Simulation summary

r²SCAN run on Co7GeN in F-43m finished: cell volume V (36 atoms) = 373.3 Å³